Simulation summary

crystal	space group	method	phonon entropy at 50 K [J/(mol K)]	phonon entropy at 100 K [J/(mol K)]	phonon entropy at 200 K [J/(mol K)]	phonon entropy at 298 K [J/(mol K)]	phonon entropy at 600 K [J/(mol K)]	phonon entropy at 1000 K [J/(mol K)]	experiment
disilver carbonate (Ag2CO3)	P2₁/m	r2SCAN	27.0	64.8	121.2	160.8	243.0	312.6	standard entropy = 167 J/(mol K) (monoclinic, 298 K)
Li₂C₂O₂N₈·4H₂O	P-1	r2SCAN+rVV10	23	81	205	317	590	845	-
manganese bismuth telluride (Bi2MnTe4)	R-3m	r2SCAN+rVV10	69.3	159.6	271.6	338.8	459.9	548.8	-
K2LiAlH6	R-3m	r2SCAN	10	38	92	138	252	360	-